Calculated properties

crystal & symmetry & case & theory & frequency at which the normalised accumulated lattice thermal conductivity reaches 50% [cm^-1] & frequency at which the normalised accumulated lattice thermal conductivity reaches 90% [cm^-1] \\
\hline
monoclinic MnTaO$_{4}$ & C2/m, #12 & 600 K & r²SCAN+U & 65 & 257 \\
orthorhombic SrWON$_{2}$ & Pca2$_{1}$, #29 & 300 K & DFT (r2SCAN) & 73 & 337 \\